DFT results

formula & symmetry & case & functional & result \\
\hline
half-Heusler CePtBi & - & - & r²SCAN+rVV10 & E$_{hull}$ 0.0 meV atom⁻¹; cohesive energy of the solid 5.42 eV per atom; D$_{calc}$ 11.34 g/cm3; E$_{form}$ (SOC) -1.022 eV per atom \\
AgCu2PSe4 & I-42m & Cu on Ag's site, in the growth that favours it most & r²SCAN with HSE06 band edges & formation energy (E$_F$ = E$_g$/2) 0.14 eV \\